Simulation summary

CaMg3Ga (P21/m) by r2SCAN -> states at the Fermi level 0.43 per eV per atom